Computed values

Calculations on the sodium calcium ruthenium oxide NaCa3RuO6 [R-3c] with HSE06 hybrid DFT yield a calculated minimum vertical gap between the valence and conduction bands of 2.86 eV.

With r2SCAN+rVV10, we obtain for the lithium lead uranium sulfide Li2Pb2US6 [C2/m] a S 3p orbital occupancy per atom of 4.6 and a centroid of the occupied S 3p PDOS (E_VBM = 0) of -1.84 eV.

With DFT (PBEsol), we obtain for the rubidium sodium tin chloride RbNaSn2Cl6 [R3] a lowest ω_opt(Γ) (< 0 if imaginary) of 47.15 cm^-1, a mean electronic dielectric constant ε∞ of 3.869, a long-wavelength refractive index n∞ averaged over polarisation directions of 1.967 and a birefringence (ne − no) of -0.016.

Calculations on V2MnH6 [I4/mmm] with r2SCAN meta-GGA yield a mean atomic volume of 6.7 Å^3/atom.

With r2SCAN meta-GGA, we obtain for NaCaPbInSe4 [C2/c] an electronic contribution to the dielectric constant of 9.95, a wavenumber of the softest optical phonon of 21 cm^-1, a highest zone-centre vibrational frequency including the LO shift of 232 cm^-1, a mean Born dynamical charge on In of 5.12 e and a largest principal refractive index of 3.20.

With r2SCAN meta-GGA, we obtain for SmRu2B2 [Fddd] a magnitude of the B quadrupole coupling constant of 1.15 MHz and a max. NQR freq. (B) of 0.611 MHz.

With PET-OMAD-S (machine-learned potential), we obtain for the barium phosphide Ba5P4 [Cmce] a ΔHf of -1.03 eV/atom.

With r2SCAN+SOC, we obtain for p-type carriers in magnesium titanium oxide MgTi2O5 [C2/c] a thermopower S with 1e+18 carriers/cm³ at 300 K of 691 μV K⁻¹, a thermopower S with 1e+19 carriers/cm³ at 300 K of 493 μV K⁻¹, a thermopower S with 1e+20 carriers/cm³ at 300 K of 299 μV K⁻¹ and a thermopower S with 1e+21 carriers/cm³ at 300 K of 138 μV K⁻¹.

Calculations on ordered AlP0.5Sb0.5 [P3m1] (under biaxial strain of +2% in the (0001) plane) with HSE06 hybrid DFT yield a calculated Eg of 0.79 eV.

With r2SCAN meta-GGA, we obtain for neutral Si on the C site (Si(C)) in Nb4C2SiSn [P-6m2] (32-atom supercell) a mean radial shift ⟨Δr⟩ of the defect's first neighbours (negative if inward) of 0.165 angstrom and a maximum atomic displacement in the host lattice of 0.210 angstrom.

With HSE06 hybrid DFT, we obtain for the thallium silver manganese bromide TlAgMnBr6 [P312] a calculated Eg of 0.18 eV.

With r2SCAN meta-GGA, we obtain for intermetallic MoPd6Ag [P4/mmm] a shear modulus of 69.3 GPa, a Young's modulus E of 185 GPa, a transverse contraction ratio of 0.33, a mass per unit volume of 11.5 g/cm^3, an incompressibility K of 185 GPa and a universal anisotropy index A^U of 0.80.

Calculations on conduction electrons in strontium vanadium oxide SrV2O6 [Pnma] with r2SCAN+SOC (remark: The electrons are so heavy that they may hop rather than move in bands, which the calculation assumes) yield a thermopower S with 1e+18 carriers/cm³ at 600 K of -875 μV K⁻¹, a thermopower S with 1e+19 carriers/cm³ at 600 K of -677 μV K⁻¹, a thermopower S with 1e+20 carriers/cm³ at 600 K of -478 μV K⁻¹ and a thermopower S with 1e+21 carriers/cm³ at 600 K of -279 μV K⁻¹.

With r2SCAN+rVV10, we obtain for SrAg2SnSeS3 [P1] a hull distance of 29 meV per atom, an E_coh of 3.82 eV/atom, a mass per unit volume of 5.12 g/cm^3 and a heat of formation with spin-orbit effects included of -0.852 eV/atom.

With r2SCAN meta-GGA, we obtain for Gd4Hf3O12 [P-1] a Gd phonon band center of 144 cm^-1, a Hf phonon band center of 161 cm^-1 and an O phonon band center of 424 cm^-1.

Calculations on TlNO2 [P3121] with r2SCAN meta-GGA yield a maximum longitudinal piezoelectric stress coefficient of 0.14 C/m², a maximum longitudinal piezoelectric strain coefficient of 6.9 pC/N, a largest shear component of the piezoelectric strain tensor of 14.7 pC/N, a magnitude of the hydrostatic piezoelectric strain constant of 0.0 pC/N, an effective g33 along the optimum direction of 40.6 mV m/N and a largest squared electromechanical coupling coefficient for thickness vibration of 0.3 %.